DFT results

tetragonal RbCu4Se3 in P4/mmm, No. 123
functional: r2SCAN
worst-axis resistivity scaling figure of merit ρ_0 × λ: 131 ×10⁻¹⁶ Ω m²

Ca3SSe2 in Immm
functional: HSE06
calculated minimum direct band gap: 3.781 eV

monoclinic PdAu2 in C2/m, No. 12
functional: r2SCAN
Pd 4d partial density of states at the Fermi level per eV per Pd atom: 0.30
Au 5d partial density of states at the Fermi level per eV per Au atom: 0.11

orthorhombic TiSnS3 in Pnma, No. 62
functional: HSE06 + spin-orbit coupling
intrinsic conductivity per unit relaxation time (σ/τ) at T = 600 K: 0.0034 ×10¹⁸ per Ω m s
intrinsic conductivity per unit relaxation time (σ/τ) at T = 900 K: 0.080 ×10¹⁸ per Ω m s

Mg3HgSe4 in P-43m, interstitial H, in the growth that favours it most
functional: r2SCAN+rVV10 with HSE06 band edges
ΔE_f(q = +1) with the Fermi energy at the VBM: 0.07 eV
ΔE_f(q = -1) with the Fermi energy at the VBM: 3.81 eV

monoclinic Zr2Ir2Ga in C2/c, No. 15
functional: r2SCAN
formation enthalpy: -0.86 eV/atom

monoclinic Sc3ZnO in C2/m, No. 12
functional: r2SCAN
compression modulus: 83 GPa

L12 Zr3Al
functional: r2SCAN
density: 5.95 g/cm^3
energy above the convex hull of competing phases: -11 meV/atom
atomization energy per atom: 5.48 eV/atom
D(E_F): 0.68 per eV per atom
measured: density = 5.971 g/cm³ (X-ray density)

trigonal ordered Ba0.5Sr0.5CuSb in P-3m1, No. 164
functional: r2SCAN+rVV10
n(Sb 5p) per atom summed over filled states: 4.7
occupied Sb 5p band center relative to the Fermi level: -2.82 eV

orthorhombic AlGe2As in Pmm2, No. 25
functional: G₀W₀@r2SCAN (with r2SCAN's spin-orbit coupling added)
calculated E_g^dir (G0W0+SOC): 1.24 eV
calculated minimum direct gap minus fundamental gap from G0W0 with spin-orbit coupling: 0.20 eV

a-O60Ga40, Ag interstitial defect (Ag_i), site-to-site average
functional: HSE06
remark: this method missed its lab check; a learned potential made the glass; often inside a band
+1 → +2 charge transition level above the valence band top, atoms fixed in the relaxed structure of charge state +1: -0.45 eV
energy separation from the vertical +1 → +2 level up to the conduction band edge: 4.21 eV

hexagonal Nb3PTe3 in P6_3/m, No. 176
functional: r2SCAN
interband part of Im ε(ω) at a photon energy of 0.5 eV: 42
interband part of Im ε(ω) at a photon energy of 0.75 eV: 29
interband part of Im ε(ω) at a photon energy of 1 eV: 28
interband part of Im ε(ω) at a photon energy of 1.25 eV: 29
interband part of Im ε(ω) at a photon energy of 1.5 eV: 13
interband part of Im ε(ω) at a photon energy of 2 eV: 13

rhombohedral Zr2WCo3 in R-3m, No. 166
functional: r2SCAN
density of states at the Fermi level: 0.72 per eV per atom

hexagonal HfNiC in P-62m, No. 189
functional: r2SCAN
distance between the nearest nickel and carbon atoms: 2.22 angstrom
distance between the nearest hafnium and carbon atoms: 2.38 angstrom

C13H10F3NO2 in P-1
functional: r2SCAN+rVV10
electron effective mass at 7° from the a axis: 7.5 m_e
effective electron mass along a direction 7° from [010]: 12 m_e

monoclinic Tl3Pu2TiTe6 in C2/m, No. 12
functional: HSE06
calculated VBM–CBM gap: 0.78 eV